Computed values

Within vdW-DF3-opt2, Nb₃ReS₈ (space group R3m, no. 160) is found to have a unit cell volume (hexagonal axes, Z = 3) of 664.3 Å³.
Within r²SCAN, cubic RuPdAl<sub>2</sub> (space group Fm-3m, No. 225) is found to have a unit cell volume of 216.5 Å³ and a number of atoms in the cell of 16.
HfP2O6F2 (space group P-3m1) was studied in HSE06+D3, where its unit cell volume (11 atoms) equals 152.7 Å³.
tetragonal Mg<sub>4</sub>LaGa<sub>3</sub> (space group P4/mmm, No. 123) was studied in HSE, where its unit cell volume (Z = 1) equals 182.2 Å³ and its volume per atom equals 22.77 Å³.
Within r²SCAN, triclinic BaV<sub>3</sub>NS<sub>4</sub> (space group P1, No. 1) is found to have a unit cell volume of 654.8 Å³ and a number of atoms in the cell of 36.
Within r²SCAN, tetragonal Ac<sub>3</sub>CmBi<sub>4</sub> (space group I4/mmm, No. 139) is found to have a unit cell volume (16 atoms) of 629.8 Å³ and a volume per atom of 39.36 Å³.
Within GGA-PBEsol, double perovskite strontium copper tellurate is found to have a unit cell volume of 249.4 Å³, a number of atoms in the cell of 20 and a volume per atom of 12.47 Å³.
Ag3C3N3TeS2 (space group Cm) was studied in GGA-PBEsol (remark: doubtful: it relaxed to a cell whose proportions differ from the given one's by over 8%), where its unit cell volume (24 atoms) equals 567.3 Å³.